According to r2SCAN, Ti8Al2C3N3 in P-3m1 has a colour CIELAB (L*) of 79, a colour CIELAB (a*) of 2, a colour CIELAB (b*) of 7 and a colour CIELAB (C*) of 7. At the r2SCAN level, BaCa2Pt2 in I4/mmm shows a colour CIELAB (L*) of 69, a colour CIELAB (a*) of 4, a colour CIELAB (b*) of 10 and a colour CIELAB (C*) of 11. At the r2SCAN level, Ti3Ni5P4 in Pm shows a colour CIELAB (L*) of 76, a colour CIELAB (a*) of -1, a colour CIELAB (b*) of 3 and a colour CIELAB (C*) of 3. According to r2SCAN, CaScHfIr2 in I-4m2 has a colour CIELAB (L*) of 74, a colour CIELAB (a*) of -1, a colour CIELAB (b*) of 4 and a colour CIELAB (C*) of 4. At the r2SCAN level, YIrZn in Pnma shows a colour CIELAB (L*) of 80, a colour CIELAB (a*) of 0.00, a colour CIELAB (b*) of 0.00 and a colour CIELAB (C*) of 1. According to r2SCAN, Hf4Ni2SbP in Pm has a colour CIELAB (L*) of 71, a colour CIELAB (a*) of 3, a colour CIELAB (b*) of 1 and a colour CIELAB (C*) of 3. According to r2SCAN, Mg6ZnGa2 in C2/m has a colour CIELAB (L*) of 94, a colour CIELAB (a*) of 0.00, a colour CIELAB (b*) of 0.00 and a colour CIELAB (C*) of 0.00. At the r2SCAN level, La2Cu4AuGe3 in P-4m2 shows a colour CIELAB (L*) of 75, a colour CIELAB (a*) of 1, a colour CIELAB (b*) of 1 and a colour CIELAB (C*) of 2. According to r2SCAN, Sr3Sn2N2 in I4/mmm has a colour CIELAB (L*) of 63, a colour CIELAB (a*) of 0.00, a colour CIELAB (b*) of -8 and a colour CIELAB (C*) of 8. According to r2SCAN, YSc2Ag in Pnma has a colour CIELAB (L*) of 80, a colour CIELAB (a*) of -1, a colour CIELAB (b*) of 5 and a colour CIELAB (C*) of 6. At the r2SCAN level, TiPd5Ag2 in I4/mmm shows a colour CIELAB (L*) of 86, a colour CIELAB (a*) of 0.00, a colour CIELAB (b*) of 3 and a colour CIELAB (C*) of 3. According to r2SCAN+rVV10, ScTe5 in Cmcm has a colour CIELAB (L*) of 74, a colour CIELAB (a*) of 1, a colour CIELAB (b*) of 11 and a colour CIELAB (C*) of 11.